DFT results

## ZnN2H4Te (P2_1, #4)
r2SCAN+rVV10 results
n(Zn 3d) per atom summed over filled states: 10
normalized first moment of the occupied Zn 3d projected density of states about the VBM: -6.60 eV
n(N 2p) per atom summed over filled states: 3.9
normalized first moment of the occupied N 2p projected density of states about the VBM: -6.65 eV
n(H 1s) per atom summed over filled states: 0.5
normalized first moment of the occupied H 1s projected density of states about the VBM: -8.02 eV

## KAuZrSe3 (P2_1/m, #11)
r2SCAN+rVV10 results
magnitude of e²qQ/h at the Zr site: 20.3 MHz
position of the highest-frequency peak in the zirconium NQR spectrum: 5.83 MHz